Simulation summary

## LiMnPO4·3H2O (P31c, no. 159)
r2SCAN+U+rVV10 results
unit cell volume (32 atoms): 254.4 Å³

## germylrubidium (P21/m, no. 11)
N12 results
unit cell volume (10 atoms): 189.9 Å³

## K3Mg2CoF9 (P-3m1, no. 164)
r2SCAN+U results
unit cell volume (15 atoms): 193.4 Å³
volume per atom: 12.89 Å³

## Hf8Pt3B6 (Cmmm, no. 65)
r2SCAN meta-GGA results
unit cell volume (34 atoms): 482.8 Å³
volume per atom: 14.20 Å³